First-principles data

crystal & symmetry & theory & result \\
\hline
InZnAu2Ba & I-4m2 & r2SCAN & electron occupation of the 5p subshell per barium atom 6.0; barycentre of the filled part of the Ba 5p band referenced to the Fermi energy -13.80 eV; electron occupation of the 5d subshell per gold atom 9.7; barycentre of the filled part of the Au 5d band referenced to the Fermi energy -4.76 eV; electron occupation of the 3d subshell per zinc atom 10; barycentre of the filled part of the Zn 3d band referenced to the Fermi energy -7.50 eV \\
FeCu2Ba2O6 & C2/m & r2SCAN+U & electron occupation of the 2p subshell per oxygen atom 5.2; barycentre of the filled part of the O 2p band referenced to the Fermi energy -2.70 eV \\
RuOCl2 & Immm & r2SCAN+rVV10 & electron occupation of the 4d subshell per ruthenium atom 6.2; occupied Ru 4d band center relative to the valence band maximum -3.27 eV; electron occupation of the 2p subshell per oxygen atom 4.7; occupied O 2p band center relative to the valence band maximum -4.53 eV; electron occupation of the 3p subshell per chlorine atom 5.3; occupied Cl 3p band center relative to the valence band maximum -3.58 eV \\
RuVP & Pnma & r2SCAN & electron occupation of the 3d subshell per vanadium atom 3.9; barycentre of the filled part of the V 3d band referenced to the Fermi energy -1.71 eV; electron occupation of the 4d subshell per ruthenium atom 7.3; barycentre of the filled part of the Ru 4d band referenced to the Fermi energy -3.15 eV; electron occupation of the 3p subshell per phosphorus atom 3.6; barycentre of the filled part of the P 3p band referenced to the Fermi energy -5.25 eV \\